{"formula": "CsRb3Zn2F9", "sg": "P-3m1", "xc": "hybrid DFT (HSE06)", "computed spin-resolved band gap (one channel) [eV]": 7.03}
{"formula": "HfSnO3", "sg": "R-3", "xc": "DFT (r2SCAN)", "shear modulus μ [GPa]": 21, "modulus of elasticity in tension [GPa]": 50}
{"formula": "Y(0001) on a Mo-terminated Mo2B(001) substrate", "xc": "r2SCAN+rVV10", "ideal work of separation [J m-2]": 3.40, "work of adhesion (limited to the metal's work of cohesion) [J m-2]": 2.42, "contact angle [degrees]": 0, "vertical distance across the interface [Å]": 2.41}
{"formula": "Y2PtAu", "sg": "Fm-3m", "xc": "DFT (r2SCAN)", "plasma frequency [eV]": 5.96, "Fermi-surface rms average of vF [×10⁵ m/s]": 6.90, "resistivity–mean free path product (ρλ) [×10⁻¹⁶ Ω m²]": 9.85}
{"formula": "FeGeAl", "sg": "I4mm", "xc": "MGGAC", "net spin moment [Bohr magnetons per atom]": 0.3}
{"formula": "TaTiSi4", "sg": "Amm2", "case": "on the lattice of ZrTiSi4", "xc": "TM", "computed energy band gap [eV]": 0.0}
{"formula": "BaGaF5", "sg": "P212121", "xc": "DFT (r2SCAN)", "EFG tensor eigenvalue Vzz for Ba [×10²¹ V/m²]": -3.25, "asymmetry parameter of the electric field gradient at Ba": 0.75, "absolute value of the nuclear quadrupole coupling constant of barium [MHz]": 18.5, "position of the highest-frequency peak in the barium NQR spectrum [MHz]": 10.1, "EFG tensor eigenvalue Vzz for Ga [×10²¹ V/m²]": -4.37, "asymmetry parameter of the electric field gradient at Ga": 0.21}
{"formula": "Tl3OCl", "sg": "C2/m", "xc": "DFT (r2SCAN)", "remark": "doubtful: it includes the strain energy of another functional's geometry", "formation energy [eV per atom]": -0.8}
{"formula": "TaNbCrFe", "sg": "F-43m", "xc": "DFT (r2SCAN)", "Im ε_inter at ħω = 3 eV": 23, "Im ε_inter at ħω = 5 eV": 17}
{"formula": "K5BrO6", "sg": "C2/m", "xc": "DFT (r2SCAN)", "Br–O nearest-neighbor distance [Å]": 1.82, "K–O nearest-neighbor distance [Å]": 2.60}
{"formula": "two-layer TcO3F slab", "xc": "r2SCAN+rVV10", "W_sep [J m-2]": 0.276, "shear stiffness per unit area [GPa/nm]": 44.6, "vdW gap between facing atomic planes [Å]": 1.07}
{"formula": "Sm2TcAl3", "sg": "P63/mmc", "xc": "r2SCAN with the coupling to phonons", "electronic specific heat coefficient γ calculated with r2SCAN [mJ/(mol K²)]": 7.63}
{"formula": "CuCoIrO6", "sg": "P-1", "xc": "r2SCAN+U", "Cu 3d partial density of states at the Fermi level per eV per Cu atom": 0.15, "Co 3d partial density of states at the Fermi level per eV per Co atom": 0.38, "Ir 5d partial density of states at the Fermi level per eV per Ir atom": 1.13, "O 2p partial density of states at the Fermi level per eV per O atom": 0.37}
{"formula": "Ba3SrPa2O9", "sg": "C2", "xc": "DFT (r2SCAN)", "linear pressure coefficient of Eg [meV/GPa]": 10.0, "computed band gap volume deformation potential [eV]": -1.01, "computed volume deformation potential of the minimum direct band gap [eV]": -1.04, "incompressibility K [GPa]": 102}
{"formula": "ZnIr2Ga", "sg": "Fm-3m", "case": "on the lattice of ZnCo2Ga", "xc": "MACE-MPA-0 (machine-learned potential)", "remark": "without LO-TO splitting", "highest Γ-point phonon frequency [cm^-1]": 295}
{"formula": "KGaGe", "sg": "P63/mmc", "xc": "DFT (r2SCAN)", "remark": "doubtful", "wavenumber of the lowest-lying optical phonon at the Brillouin zone centre (negative if imaginary) [cm^-1]": 44.05}